DFT results

Task: estimate the r²SCAN with spin–orbit coupling result for CdI2-type hafnium disulfide (remark: The undoped crystal's own electrons and holes change the coefficient by 10 μV/K or more up to 10¹⁸ per cm³ at 900 K, and the second set's often at heavier doping and lower temperature too. Those values hang on the gap, and on giving electrons and holes the same relaxation time. r2SCAN usually makes a gap too narrow. HSE06 gives these bands a gap of 1.84 eV).
Answer: S_undoped(600 K) with DOS scattering 171 uV/K and S_undoped(900 K) with DOS scattering 152 uV/K

Q: What does HSE06 hybrid DFT give for H at an interstitial site (Hᵢ) in LiInMo₃O₈ (P3m1)?
A: The donor level (+1/0) above E_v is 1.14 eV, the donor level (+1/0) below E_c is 1.54 eV, the acceptor level (0/-1) above E_v is 2.54 eV and the acceptor level (0/-1) below E_c is 0.14 eV.

Task: estimate the r2SCAN meta-GGA result for BaIr₂Sn₄ (Pnma).
Answer: ΔH_f -0.45 eV atom⁻¹

Q: What does PET-OMat-S (machine-learned potential) give for YCoIn₅ (P4/mmm) (+1.6% uniaxial strain along [001])?
A: The strain energy E_s is 1.513 meV per atom and the uniaxial stress (+ tensile, − compressive) is 1.393 GPa.

Q: What does r²SCAN+rVV10 with HSE06 band edges give for CuPd(110) on TiO2(101) (anatase structure)?
A: The n-type SBH is 0.29 eV.

Q: What does r2SCAN meta-GGA give for Ta₂V₃W₆ (C2/m)?
A: The net spin magnetic moment including spin–orbit interaction is 0.97 μB per formula unit.

Task: estimate the r²SCAN+U result for Ag4Ni3Sb2O10 (C2/m) (at 600 K).
Answer: lattice thermal conductivity (k_L) 6.1 W/m·K, lattice thermal conductivity κ_pure of isotopically pure material 6.2 W/m·K, lattice thermal conductivity at a crystallite size of 100 nm 4.2 W/m·K, thermal diffusivity α (lattice only) 2.1 mm²/s, volumetric heat capacity at constant volume 2.90 MJ/(m³ K) and heat-capacity-weighted mean anharmonic linewidth relative to frequency (%) 3.7

Task: estimate the r2SCAN meta-GGA result for Hf3ZrC4 (R-3m).
Answer: incompressibility 242 GPa

Q: What does r²SCAN+U+rVV10 shifted to the HSE06 gap give for CsHgVCl6 (C2)?
A: The refractive index in the long-wavelength limit is 1.75, the high-frequency dielectric constant is 3.06, the real part of the complex refractive index at 589 nm is 1.79, the optical birefringence (λ → ∞) is 0.054, the Δn(589 nm) is 0.065 and the V_d is 23.

Task: estimate the r2SCAN meta-GGA result for FeIrSi (Pnma).
Answer: modulus of the Fe atomic spin moment with SO coupling 2.73 μB, modulus of the Ir atomic spin moment with SO coupling 0.16 μB and net spin magnetic moment including spin–orbit interaction 2.76 μB per formula unit

Q: What does r²SCAN+rVV10 give for Ni2PdTe6 (P-31m)?
A: The occupation n_5p per Te atom is 4.2 and the occupied Te 5p band centre relative to E_F is -3.59 eV.

Q: What does r2SCAN meta-GGA give for the (101) surface of ThCr2Ge2 (I4/mmm) (ending in half a plane of Th over Cr)?
A: The Cr magnetic moment (topmost sites, within atomic spheres) is 3.34 μB.